Simulation summary

| Compound | Symmetry | Functional | Result |
|---|---|---|---|
| hexagonal Fe2GeSi | P-6m2 | MACE-MPA-0 (machine-learned potential) | unit cell volume (12 atoms) 162.2 Å³; volume per atom 13.52 Å³ |
| monoclinic cesium hydrogen selenide (CsSeH) | P21/m | r2SCAN+rVV10 | cell volume V 169.8 Å³; number of atoms in the cell 6 |
| rock-salt tin selenide | Fm-3m | BEEF-vdW | volume of the conventional unit cell (8 atoms) 230.0 Å³ |
| Mg2ZnSb2 | Ibam | PET-OMat-S (machine-learned potential) | unit cell volume 487.3 Å³; number of atoms in the cell 20 |
| HfAg2 | P6/mmm | r2SCAN | conventional cell volume 54.95 Å³; number of formula units Z 1 |
| rhombohedral Ba6MgHf(BO3)6 | R-3 | BEEF-vdW | volume of the unit cell (hexagonal axes, 96 atoms) 1369 Å³ |
| MgPt3 | Fmmm | PBEsol | cell volume V (16 atoms) 242.3 Å³ |
| tetragonal Al4SnAs2Se | I-42m | TM | unit-cell volume 390.8 Å³; number of formula units Z 2; volume per atom 24.42 Å³ |
| orthorhombic BaLa2CuS4 | Cmcm | r2SCAN+rVV10 | cell volume 800.0 Å³; number of atoms in the cell 32 |
| orthorhombic Ca4Zr4O11 | Amm2 | r2SCAN | conventional cell volume (Z = 2) 532.1 Å³ |
| tetragonal Ta4RhSn | I422 | PBEsol | unit cell volume (12 atoms) 214.4 Å³; volume per atom 17.87 Å³ |
| trigonal HgZnS2 | P3m1 | LAK | unit cell volume 95.07 Å³; number of atoms in the cell 4 |
| hexagonal Zr3CN2 | P-6m2 | PBEsol | unit-cell volume 145.6 Å³; number of atoms in the cell 12 |
| K2CN2 | C2/m | HSE06 | volume of the conventional unit cell (Z = 2) 183.3 Å³; volume per atom 18.33 Å³ |
| A15 Ti3Pd | - | MACE-MPA-0 (machine-learned potential) | unit cell volume 129.2 Å³; number of atoms in the cell 8; volume per atom 16.15 Å³ |
| tetragonal Cd2SSe | P-4m2 | PBE | unit cell volume 110.7 Å³; number of formula units Z 1; volume per atom 27.67 Å³ |